Computed values

| crystal | symmetry | functional | result |
|---|---|---|---|
| cubic NaCd13 | Fm-3c | r2SCAN meta-GGA | lowest optical phonon frequency 30 cm^-1; frequency of the highest optical mode at q = 0 neglecting LO–TO splitting 156 cm^-1; frequency of Na vibrating in phase with its periodic images 32 cm^-1 |
| tetragonal NbV3O10 | I4/mmm | r2SCAN+rVV10 | lowest optical phonon frequency -201 cm^-1; maximum zone-center phonon frequency with LO-TO splitting 1071 cm^-1 |